First-principles data

| compound | space group | theory | remark | result |
|---|---|---|---|---|
| manganese metasilicate (MnSiO3) | P2_1/c | DFT-PBE | - | volume of the conventional unit cell 488.4 Å³; number of atoms in the cell 40 |
| beta1-NiZn | P4/mmm | SevenNet-l3i5 (machine-learned potential) | - | unit cell volume 24.15 Å³; number of atoms in the cell 2; volume per atom 12.07 Å³ |
| RhAsS | P213 | DFT-PBEsol | - | unit-cell volume 191.0 Å³; number of atoms in the cell 12 |
| Ta3Nb3Pt2 | R32 | SevenNet-0 (machine-learned potential) | - | cell volume (hexagonal axes) 423.3 Å³; number of formula units Z 3 |
| Ru2NiPdSi2 | P4/mmm | SevenNet-l3i5 (machine-learned potential) | - | cell volume 79.59 Å³; number of formula units Z 1; volume per atom 13.26 Å³ |
| Hg3ZnSeSTe2 | Cm | PET-OMAD-S (machine-learned potential) | - | unit-cell volume (16 atoms) 461.7 Å³; volume per atom 28.86 Å³ |
| Mn2NiAl | Pmma | r2SCAN+rVV10 | - | volume of the unit cell 103.4 Å³; number of formula units Z 2; volume per atom 12.92 Å³ |
| Fe2 Mo1 Si1 | I4/mmm | MACE-MPA-0 (machine-learned potential) | - | volume of the conventional unit cell (8 atoms) 94.37 Å³; volume per atom 11.80 Å³ |
| O1 Sb2 Se2 | P2_1/m | vdW-DF-cx | - | cell volume (Z = 2) 225.3 Å³; volume per atom 22.53 Å³ |
| F6 Fe1 In1 | R-3m | optPBE-vdW | not the ground state | cell volume V (hexagonal axes, 24 atoms) 277.3 Å³ |
| magnesium telluride (MgTe) | P4_2/mnm | PET-OMat-S (machine-learned potential) | - | unit cell volume (Z = 4) 288.6 Å³; volume per atom 36.08 Å³ |
| Ca2TiSnO6 | P4/mmm | SCAN | - | volume of the unit cell (Z = 1) 122.3 Å³ |
| Al2 As1 Ti6 | P-62m | DFT-PBEsol | - | conventional cell volume 146.4 Å³; number of atoms in the cell 9 |
| As1 Au2 Cs4 P1 | Amm2 | DFT-HSE06 | - | unit cell volume 587.8 Å³; number of atoms in the cell 16 |
| BaPdGe3 | I4mm | r2SCAN+rVV10 | - | cell volume V 214.8 Å³; number of atoms in the cell 10; volume per atom 21.48 Å³ |
| CaAuO2 | Cmmm | SevenNet-0 (machine-learned potential) | - | cell volume V 232.1 Å³; number of atoms in the cell 16 |